* C₃HfNV₂Zr (space group #10): HISS+SOC (remark: doubtful: it includes the strain energy of another functional's geometry) energy of mixing from Hf2V2C3N and Zr2V2C3N in the R-3m structure 2.031 meV/atom